Formula, Symmetry, Method, Net magnetic moment [μB per formula unit]
Mn3N, No. 182, DFT-r2SCAN, 0.00